DFT results

WNi2Ru2 (C2/m) was studied in PET-OMat-S (machine-learned potential), where its cell volume V (10 atoms) equals 130.8 Å³.
YCoC (P42/mmc) was studied in r2SCAN, where its unit cell volume equals 91.62 Å³ and its number of formula units Z equals 2.
Sr2SCl2 (P63mc) was studied in r2SCAN, where its volume of the unit cell (10 atoms) equals 303.3 Å³.
Within PBEsol, AlB2P2Sb (P3m1) is found to have a volume of the unit cell (Z = 1) of 99.52 Å³.
Within HSE06, Li3Nb3MoRu4Ge4 (Cm) is found to have a cell volume (Z = 2) of 431.4 Å³.
Ca2PtB10 (Pbam) was studied in r2SCAN, where its unit cell volume equals 274.0 Å³ and its number of formula units Z equals 2.
Within PBE, cadmium oxide (Fm-3m) is found to have a unit cell volume (8 atoms) of 109.4 Å³.
Within PET-OMat-S (machine-learned potential), Na2TaNbN4 (C2/m) is found to have a cell volume of 195.6 Å³ and a number of atoms in the cell of 16.
Within r2SCAN, Y2Ni3PdSi4 (P-4m2) is found to have a unit cell volume (Z = 1) of 151.9 Å³.
Hf2S4Br3Cl (P1) was studied in BEEF-vdW, where its cell volume V equals 276.8 Å³ and its number of formula units Z equals 1.
Within r²SCAN+rVV10, Sc3Se3S (C2/m) is found to have a volume of the unit cell of 609.6 Å³ and a number of formula units Z of 4.
Au2AlGaO4 (R-3m) was studied in GAM, where its volume of the conventional unit cell (hexagonal axes, 24 atoms) equals 298.4 Å³.